Computed values

| Crystal | Space group | Method | Remark | Result |
|---|---|---|---|---|
| NaSe | Cmce | r2SCAN meta-GGA | doubtful: it relaxed to a cell whose proportions differ from the given one's by over 8% | cell volume 395.3 Å³; number of atoms in the cell 16 |
| CrCo3 intermetallic | Pm-3m, #221 | PET-OMat-S (machine-learned potential) | - | cell volume 42.90 Å³; number of atoms in the cell 4 |
| ruthenium aluminum silicide RuAl6Si2 | P-62m, #189 | DFT (PBEsol) | - | cell volume (9 atoms) 141.5 Å³ |
| BaY2O4 (barium yttrium oxide) | Fd-3m, #227 | r2SCAN meta-GGA | - | cell volume 987.3 Å³; number of formula units Z 8 |
| barium hafnium nitride BaHfN2 | R3m, #160 | r2SCAN meta-GGA | - | cell volume (hexagonal axes, 12 atoms) 237.7 Å³ |
| Bi5SbTe6 | P3m1, #156 | DFT-LDA | - | cell volume (Z = 1) 393.5 Å³ |
| Al7P4As2Sb | R3m, #160 | DFT (PBEsol) | - | cell volume (hexagonal axes, 42 atoms) 933.6 Å³; volume per atom 22.23 Å³ |
| FePd3B | Pnma | r2SCAN meta-GGA | - | cell volume 269.4 Å³; number of atoms in the cell 20; volume per atom 13.47 Å³ |
| TlSe-type thallium indium ditelluride | - | r2SCAN meta-GGA | - | cell volume 545.6 Å³; number of atoms in the cell 16; volume per atom 34.10 Å³ |
| CsY2TlTe4 | P-6m2 | SG4 | - | cell volume (Z = 1) 281.1 Å³; volume per atom 35.13 Å³ |
| tantalum iridium silicide TaIr3Si2 | P4/mmm, #123 | r2SCAN meta-GGA | - | cell volume (6 atoms) 83.33 Å³; volume per atom 13.89 Å³ |
| Ga2AlPAs2 | Cm, #8 | PET-OMAD-S (machine-learned potential) | - | cell volume (12 atoms) 262.6 Å³ |
| Ta4Pd intermetallic | P-1, #2 | SOGGA | - | cell volume 85.01 Å³; number of atoms in the cell 5; volume per atom 17.00 Å³ |
| Ga3AlNAs3 | Amm2, #38 | PET-MAD-S 1.6 (machine-learned potential) | - | cell volume 315.6 Å³; number of formula units Z 2 |
| C10H10FeN4O10 | P-1, #2 | r2SCAN+rVV10 | - | cell volume (35 atoms) 337.4 Å³ |
| manganese germanide Mn2Ge | P6_3/mmc, #194 | PET-OMat-S (machine-learned potential) | - | cell volume 77.71 Å³; number of formula units Z 2 |
| Pb2NH | P-3m1, #164 | r2SCAN+D3(BJ) | - | cell volume 69.23 Å³; number of formula units Z 1 |
| Ta5Ag3 intermetallic | C2/m, #12 | PET-OMat-S (machine-learned potential) | - | cell volume (16 atoms) 289.0 Å³ |
| Ir3PtNi2 intermetallic | P3m1, #156 | SevenNet-l3i5 (machine-learned potential) | - | cell volume (6 atoms) 83.55 Å³; volume per atom 13.92 Å³ |
| manganochromite (manganese chromite) | - | SevenNet-0 (machine-learned potential) | - | cell volume 635.4 Å³; number of atoms in the cell 56 |
| Sc2Bi intermetallic | P4/nmm, #129 | r2SCAN+rVV10 | - | cell volume (Z = 2) 145.5 Å³; volume per atom 24.25 Å³ |
| SrGeCrNbO6 | F-43m | MACE-MPA-0 (machine-learned potential) | - | cell volume 508.9 Å³; number of formula units Z 4 |
| ZnFeP2O7 | P1, #1 | HISS | - | cell volume 123.0 Å³; number of atoms in the cell 11 |
| ScIn(PO4)2 | I-4m2 | r2SCAN meta-GGA | - | cell volume 258.0 Å³; number of formula units Z 2 |
| ZrPtZn2 intermetallic | F-43m, #216 | DFT (PBEsol) | - | cell volume 253.5 Å³; number of atoms in the cell 16 |
| Cs4Au2PAs | Amm2, #38 | DFT (PBEsol) | - | cell volume 546.7 Å³; number of formula units Z 2 |
| strontium gold germanide SrAuGe | P6_3/mmc, #194 | r2SCAN meta-GGA | - | cell volume 152.8 Å³; number of atoms in the cell 6 |
| Sr2PdSn6 | Cmce | r2SCAN meta-GGA | - | cell volume 2056 Å³; number of formula units Z 8 |
| calcium tungsten oxide Ca9W2O9 | P4/nmm, #129 | r2SCAN meta-GGA | - | cell volume (Z = 4) 1114 Å³; volume per atom 13.93 Å³ |
| MnRh intermetallic | Pm-3m, #221 | r2SCAN meta-GGA | not the ground state | cell volume (2 atoms) 28.08 Å³; volume per atom 14.04 Å³ |
| EuH2B2O3 | P6_3cm, #185 | r2SCAN meta-GGA | - | cell volume 144.0 Å³; number of formula units Z 2 |
| zirconium niobium nitride ZrNbN2 | P4/mmm, #123 | PET-OMAD-S (machine-learned potential) | - | cell volume (4 atoms) 44.52 Å³ |